First-principles data

We ran r²SCAN+rVV10 on C8H9CoNO6 (P-1) and found that its energy above hull is 127 meV/atom, its cohesive energy is 5.00 eV/atom and its density is 2.01 g/cm³.
We ran HSE06 on Au2AgAl (P4/mmm) and found that its formation energy is -0.2 eV per atom.
When a neutral Zr-on-Sn antisite in monoclinic ordered Hf0.5Zr0.5SnS4 (#12) (24-atom cell, from the pure elements) is calculated with AM05 (remark: doubtful: it includes the strain energy of another functional's geometry), the formation energy is -3.5 eV.
We ran r²SCAN+rVV10 shifted to the HSE06 gap on Rb3SmTm2S6 (C2/m) and found that its refractive index at long wavelengths is 2.15, its electronic permittivity is 4.62, its refractive index at 589 nm is 2.25, its birefringence at long wavelengths is 0.086, its birefringence at 589 nm is 0.108 and its Abbe number is 16.
We ran r2SCAN on the (110) surface plane of monoclinic In2BiO5 (#15) (10.0 Å film) (remark: doubtful: the cells may differ in a second way, such as a distortion that only some of them made, so their differences needn't come from the stated change) and found that its surface ionization energy is 6.8 eV.
We ran r2SCAN on rhombohedral Zr2WAl3 (#166) and found that its bulk modulus is 146 GPa.
When the (110) surface plane of tetragonal Ta2Ni3 (#129) (no spin) is calculated with r2SCAN, the surface energy is 2.4 J/m².
When tetragonal MgTiNi (#129) is calculated with r2SCAN, the formation energy is -0.2 eV per atom.
We ran r2SCAN on Hf8Si (I4/mmm) and found that its plasma frequency is 3.00 eV, its rms Fermi velocity is 2.80 ×10⁵ m/s, its resistivity times mean free path is 17.2 ×10⁻¹⁶ Ω m², its lowest plasma frequency is 2.96 eV, its highest plasma frequency is 3.06 eV and its resistivity times mean free path along best axis is 15.9 ×10⁻¹⁶ Ω m².
We ran TM on cubic BaMoO3 and found that its volume is 13 Å³ per atom.
When monoclinic NbVReMoB4 (#8) (1 + 1 superlattice) is calculated with PBEsol, the formation energy is -0.6 eV per atom.
When tetragonal La4PdGe2 (#122) is calculated with r2SCAN, the interband ε2 (3 eV) is 12 and the interband ε2 (5 eV) is 7.4.
When monoclinic RhIr2Cu (#12) is calculated with r2SCAN, the reflectance (450 nm) is 71 %, the reflectance (550 nm) is 75 %, the reflectance (633 nm) is 77 % and the reflectance (650 nm) is 77 %.
We ran r2SCAN on substitutional La on the Zr site neighboring substitutional Ca on the Zr site in monoclinic ZrO2 (remark: the host may rearrange around Ca_Zr–La_Zr(-1)) and found that its transition level above valence band (-1/-3) is 0.99 eV.
When hole transport in orthorhombic Mg3Nb2O8 (#64) is calculated with HSE06 + spin-orbit coupling, the Seebeck coefficient at 900 K (doping 1e+18 per cm³) is 818 μV/K, the Seebeck coefficient at 900 K (doping 1e+19 per cm³) is 619 μV/K, the Seebeck coefficient at 900 K (doping 1e+20 per cm³) is 421 μV/K and the Seebeck coefficient at 900 K (doping 1e+21 per cm³) is 221 μV/K.
When rhombohedral SrLa2SnO6 (#148) is calculated with r2SCAN, the electron effective mass is 0.57 electron masses.
When tetragonal CaSc2Au3 (#123) is calculated with r2SCAN, the density of states within about 0.2 eV of the Fermi level is 0.626 states/eV per atom.
We ran r2SCAN on Ir-193 Moessbauer spectrometry of hexagonal Zr3Ir2Zn3 (#189) and found that its isomer shift against Ir metal (Ir) is 2.34 mm/s.
We ran r²SCAN with HSE06 band edges on LaIr2 on AlGaAs2(001) (remark: this method failed its lab check) and found that its electron barrier is 0.64 eV and its hole barrier is 1.10 eV.
When tetragonal Mg4Rh3Pt (#139) is calculated with r2SCAN, the elastic constant (C11) is 230 GPa, the elastic constant (C12) is 65.7 GPa, the elastic constant (C13) is 98.1 GPa, the elastic constant (C33) is 197 GPa, the elastic constant (C44) is 82.9 GPa and the elastic constant (C66) is 49.6 GPa.
When an interstitial Ru atom in galena (PbS) (#225) is calculated with r²SCAN+rVV10 with HSE06 band edges (remark: further charges may be stable), the unpaired electrons (charge +3) is 1.
We ran r²SCAN with HSE06 band edges on interstitial Te in BaPdTeO6 (P312) (remark: further charges may be stable) and found that its transition level above valence band (+1/0) is 2.14 eV and its transition level below conduction band (+1/0) is 1.18 eV.
When orthorhombic Fe6Rh5Ir (#71) is calculated with r2SCAN, the magnetic moment is 2.2 μB per atom.
We ran r2SCAN on orthorhombic Rh4IrZn (#47) and found that its plasma frequency is 5.52 eV, its rms Fermi velocity is 3.64 ×10⁵ m/s, its resistivity times mean free path is 6.51 ×10⁻¹⁶ Ω m², its lowest plasma frequency is 4.77 eV, its highest plasma frequency is 6.59 eV and its resistivity times mean free path along best axis is 4.90 ×10⁻¹⁶ Ω m².